Calculated properties

When a neutral cerium vacancy (V(Ce)) in CeHf₃O₈ [P1] (Ce-rich regime) is calculated with DFT-r2SCAN, the ΔM_net is 0.0 Bohr magnetons.